{"compound": "yttrium magnesium sulfide Y4MgS7", "space_group": "Cm", "method": "r2SCAN", "volume of the unit cell [Å³]": 530.6, "number of atoms in the cell": 24}
{"compound": "lanthanum gallium silicide LaGaSi2", "space_group": "P-3m1", "method": "PBEsol", "volume of the unit cell (8 atoms) [Å³]": 167.8, "volume per atom [Å³]": 20.97}